Calculated properties

r2SCAN+D4 predicts that cubic GaN has a volume of the unit cell (8 atoms) of 90.70 Å³ and a volume per atom of 11.34 Å³.
DFT-HSE06 predicts that A15 Cr3Si has a volume of the unit cell of 88.05 Å³ and a number of formula units Z of 2.
r2SCAN+SOC predicts that Sc2RuPd [P4/mmm, #123] has a volume of the unit cell (4 atoms) of 67.91 Å³.
DFT-r2SCAN gives La4Cu3In [Pmm2, #25] a volume of the unit cell (8 atoms) of 213.8 Å³.
r2SCAN+rVV10 predicts that Ag2PbCl4 [C2/m] has a volume of the unit cell of 372.5 Å³ and a number of formula units Z of 2.
r2SCANh predicts that LiAs5O12 [P21/m, #11] has a volume of the unit cell of 390.6 Å³, a number of atoms in the cell of 36 and a volume per atom of 10.85 Å³.
DFT-r2SCAN predicts that BSO4F [P3] has a volume of the unit cell of 89.81 Å³ and a number of atoms in the cell of 7.
vdW-DF-cx predicts that cubic BP has a volume of the unit cell of 93.52 Å³ and a number of formula units Z of 4.
r2SCAN+rVV10 predicts that C22H16N2O12 [P-1, #2] has a volume of the unit cell (Z = 1) of 474.8 Å³.
PET-OMat-S (machine-learned potential) gives In2AsP [Cm, #8] a volume of the unit cell of 448.4 Å³, a number of formula units Z of 4 and a volume per atom of 28.03 Å³.
r2SCAN+rVV10 predicts that WHfSSe2Te [P3m1, #156] has a volume of the unit cell (Z = 2) of 280.2 Å³ and a volume per atom of 23.35 Å³.
PET-OMAD-S (machine-learned potential) gives VPt3 [Pmmn] a volume of the unit cell of 114.8 Å³, a number of atoms in the cell of 8 and a volume per atom of 14.35 Å³.
rigid-ion Morse (force field) predicts that Ca2SnO4 [Pbam, #55] has a volume of the unit cell (14 atoms) of 184.3 Å³ and a volume per atom of 13.16 Å³.
DFT-r2SCAN gives Sr2PdAgP2 [P-6m2, #187] a volume of the unit cell of 136.1 Å³ and a number of atoms in the cell of 6.
DFT-r2SCAN gives CrMnAl2 [P4mm, #99] a volume of the unit cell (4 atoms) of 49.62 Å³ and a volume per atom of 12.41 Å³.
r2SCAN+rVV10 gives TiSe2 [Fd-3m, #227] a volume of the unit cell of 1061 Å³ and a number of atoms in the cell of 48.